Formula  Space group  Case  Functional  Remark  Result
strontium borohydride (Sr(BH4)2)  Pbcn  p-type carriers  HSE06+SOC  -  Seebeck coefficient at 900 K and a carrier concentration of 1e+18 cm⁻³ 750 uV/K; Seebeck coefficient at 900 K and a carrier concentration of 1e+19 cm⁻³ 552 uV/K; Seebeck coefficient at 900 K and a carrier concentration of 1e+20 cm⁻³ 356 uV/K; Seebeck coefficient at 900 K and a carrier concentration of 1e+21 cm⁻³ 173 uV/K
Na2Ba2B10O17(OH)2  C2  -  DFT-HSE06  -  computed bandgap energy 6.62 eV
CaGeO3 wollastonite  P-1  Cl on O's site, site 2i at 0.23 0.64 0.54, in the growth that favours it most  r²SCAN with HSE06 band edges  -  formation energy (charge +1, Fermi level at VBM) -1.71 eV; formation energy (charge 0, Fermi level at VBM) 2.08 eV; formation energy (charge -1, Fermi level at VBM) 5.55 eV
NiIrPt  P4/nmm  -  DFT-r2SCAN  -  computed bandgap energy 0.00 eV
Heusler DyPd2Sn  -  -  DFT-r2SCAN  -  ħΩ_p 4.5 eV; root-mean-square Fermi velocity 0.57 ×10⁶ m/s; N_↑(EF) + N_↓(EF) 0.46 per eV per atom; λe-ph 1.54; λtr 1.69; phonon energy ħω where cumulative λtr(ω) reaches λtr/2 3.7 meV
europium digermanide (EuGe2)  Cmmm  -  DFT-r2SCAN  -  shortest Ge–Ge distance 2.49 angstrom; NN Eu–Ge separation 3.19 angstrom
HfNiPtCu  I-4m2  -  DFT-r2SCAN  -  Fermi-level density of states g(EF) in the presence of SOC 0.37 per eV per atom; cohesive energy with SOC 5.55 eV per atom
Mg6IrBi2  P-62m  -  DFT-r2SCAN  -  optical dielectric constant (real part, 633 nm) 4.2; imaginary part of the dielectric function at 633 nm 19
K2NaSb  F-43m  -  PET-OMat-S (machine-learned potential)  without LO-TO splitting  maximum zone-center phonon frequency (no LO-TO splitting) 126 1/cm
NbMo2Si6  C222  -  DFT-r2SCAN  -  44 component of the elastic stiffness tensor in Voigt notation 155 GPa; 55 component of the elastic stiffness tensor in Voigt notation 161 GPa; 66 component of the elastic stiffness tensor in Voigt notation 168 GPa
MnCo3As4  P2/m  -  DFT-r2SCAN  -  density of states at the Fermi energy 0.40 per eV per atom
La3IrZn  Fmmm  -  DFT-r2SCAN  -  3d-projected electron count per Zn site in the occupied bands 9.9; occupied Zn 3d band center relative to the Fermi level -7.09 eV